Simulation summary

Sc₂Cu₄Ga₃ in Cmce, no. 64 by r²SCAN => CIE 1976 lightness 79, color coordinate a* 4, CIE 1976 b* coordinate 11, chroma in the CIE L*a*b* colour space 11
LaNi₂GaSi in P4/nmm, no. 129 by r²SCAN => CIE 1976 lightness 76, color coordinate a* 0.00, CIE 1976 b* coordinate 8, chroma in the CIE L*a*b* colour space 8
Bi in Pmmn, no. 59 by r²SCAN+rVV10 => CIE 1976 lightness 94, color coordinate a* -1, CIE 1976 b* coordinate 0.00, chroma in the CIE L*a*b* colour space 1
ScTa₅C₆ in C2/m, no. 12 by r²SCAN => CIE 1976 lightness 67, color coordinate a* 13, CIE 1976 b* coordinate 15, chroma in the CIE L*a*b* colour space 19